Calculated properties

Formula; Space group; Functional; Maximum ρλ over the transport axes [×10⁻¹⁶ Ω m²]
CaPt2ZnAl; I-4m2; DFT (r2SCAN); 13.1
Y6PtSe3S2; C2/m; DFT (r2SCAN); 48.5